Simulation summary

| formula | space group | case | theory | remark | result |
|---|---|---|---|---|---|
| Ge | P-3m1 | V substituting for Ge, 1 in 36 | DFT-PBEsol | doubtful: the moment doesn't fit the electron count, so bands are partly filled on this k-mesh | total spin magnetic moment of the cell 1.5 μ_B; maximum local spin moment 1.477 μ_B |
| calcium niobium oxide Ca2Nb2O7 | Fd-3m, #227 | Pt_{Nb} center, 1 of 8 replaced | r2SCAN+D3(BJ) | - | total spin magnetic moment of the cell 1 μ_B; maximum local spin moment 0.184 μ_B |
| L21 AlCu2Ti | - | vanadium atom occupying a titanium lattice site, x_V = 25% | PBEsol+SOC | doubtful | total spin magnetic moment of the cell 2.114 μ_B |
| lithium chromium chloride Li5CrCl8 | Cmmm, #65 | Cr_{Li}^0 center (site 2 of 2), 28 atoms/cell | DFT (LDA) | - | total spin magnetic moment of the cell 11 μ_B; maximum local spin moment 3.769 μ_B |
| K4H3Cl | Cmmm | S substituting for Cl, 1 in 8 | DFT-r2SCAN | - | total spin magnetic moment of the cell 1 μ_B; maximum local spin moment 0.718 μ_B |
| intermetallic TaMnGa2 | P4/mmm, #123 | V_{Ga}^0 center, 32 atoms/cell | DFT-r2SCAN | doubtful | total spin magnetic moment of the cell 26.87 μ_B |
| MgAgAs-type GePtTi | - | Lu_{Ti} center, 1 of 8 replaced | mBEEF | doubtful: the moment doesn't fit the electron count, so bands are partly filled on this k-mesh | total spin magnetic moment of the cell 0.545 μ_B; maximum local spin moment 0.071 μ_B |
| silver copper vanadium telluride Ag2CuVTe4 | P-42m, #111 | Cd_{Cu} center, 1 of 4 replaced | rMS-RPBEl | - | total spin magnetic moment of the cell 1 μ_B; maximum local spin moment 0.985 μ_B |
| cesium molybdenum fluoride Cs2MoF5 | P4/mmm, #123 | Cs_{i}^0 center, 32 atoms/cell | DFT-PBEsol | doubtful | total spin magnetic moment of the cell 0.023 μ_B; maximum local spin moment 2.158 μ_B |
| MgH2OCl2 | Pnma | Se substituting for Cl (4-fold site), 12.5% Se | r2SCAN+rVV10 | doubtful: the moment doesn't fit the electron count, so bands are partly filled on this k-mesh | total spin magnetic moment of the cell 0.667 μ_B; maximum local spin moment 0.377 μ_B |
| In7NP6 | Imm2, #44 | V_{In}^0 center (site 3 of 4), 28 atoms/cell | r2SCAN+D3(BJ) | doubtful: the moment doesn't fit the electron count, so bands are partly filled on this k-mesh | total spin magnetic moment of the cell 1.667 μ_B; maximum local spin moment 0.803 μ_B |
| O3Te | R-3c, #167 | Ge_{Te} center, 1 of 8 replaced | DFT-PBEsol | - | total spin magnetic moment of the cell 2 μ_B; maximum local spin moment 0.246 μ_B |
| scandium vanadium oxide ScVO4 | C2/c, #15 | Ti_{Sc} center, 1 of 4 replaced | DFT-PBEsol | - | total spin magnetic moment of the cell 0.954 μ_B; maximum local spin moment 0.499 μ_B |
| thallium indium titanium chloride Tl2InTiCl6 | R-3, #148 | Pt_{Ti} center, 1 of 4 replaced | DFT-r2SCAN | doubtful | total spin magnetic moment of the cell 4 μ_B |
| wurtzite MgSe | P63mc | Na substituting for Mg, 1 in 18 | DFT-r2SCAN | - | total spin magnetic moment of the cell 1 μ_B; maximum local spin moment 0.153 μ_B |
| B2Ba2ClO6Y | P2_1/m, #11 | V_{Ba}^0 center (15-fold site), 48 atoms/cell | MVS | - | total spin magnetic moment of the cell 2 μ_B; maximum local spin moment 0.314 μ_B |